DFT results

| Formula | Symmetry | Functional | Remark | Result |
|---|---|---|---|---|
| CaFeVO5 | P212121 | r2SCAN meta-GGA | - | cell volume V (32 atoms) 398.1 Å³ |
| B7N2P2As3 | Cm | r2SCAN meta-GGA | - | cell volume (Z = 2) 300.3 Å³ |
| KPtTl | P6₃/mmc, #194 | DFT (PBE) | - | unit cell volume 188.4 Å³; number of atoms in the cell 6; volume per atom 31.40 Å³ |
| ZrMoGe | Pnma, #62 | r2SCAN meta-GGA | - | unit cell volume (12 atoms) 209.6 Å³ |
| Zr₃NiN | Cmcm, #63 | r2SCAN meta-GGA | - | unit-cell volume 323.0 Å³; number of atoms in the cell 20 |
| SrZnSb | P6₃/mmc, #194 | r2SCAN meta-GGA | - | conventional cell volume 165.9 Å³; number of atoms in the cell 6 |
| LaAg2Bi2 | Cmcm | r2SCAN+rVV10 | - | volume of the unit cell 516.8 Å³; number of atoms in the cell 20; volume per atom 25.84 Å³ |
| W₂IrRu | P4/mmm, #123 | PET-OMat-S (machine-learned potential) | - | unit cell volume 60.40 Å³; number of atoms in the cell 4 |
| Ru₂CoAgAl₆ | Amm2, #38 | PET-OMat-S (machine-learned potential) | - | conventional cell volume 281.5 Å³; number of atoms in the cell 20 |
| Nb₂Ni₃P₄ | Cmce, #64 | r2SCAN+rVV10 | - | cell volume 458.3 Å³; number of formula units Z 4 |
| LiCdN | R3m, #160 | DFT (PBEsol) | - | conventional cell volume (hexagonal axes, Z = 6) 255.1 Å³ |
| VMn₂Zn | P4/mmm, #123 | r2SCAN meta-GGA | doubtful | unit-cell volume (4 atoms) 55.82 Å³; volume per atom 13.95 Å³ |
| Ge₂SiO₆ | P4₂/mnm, #136 | HSE06 hybrid DFT | - | conventional cell volume 157.3 Å³; number of formula units Z 2 |
| Y2ZrN3 | C2/m | r2SCAN meta-GGA | - | volume of the conventional unit cell 326.2 Å³; number of formula units Z 4; volume per atom 13.59 Å³ |
| Al₃Ga₄P₆As | R3m, #160 | GFN1-xTB (tight binding) | - | unit cell volume (hexagonal axes) 929.5 Å³; number of atoms in the cell 42 |
| chalcopyrite CuGaS₂ | - | DFT (PBEsol) | - | conventional cell volume (Z = 4) 297.5 Å³ |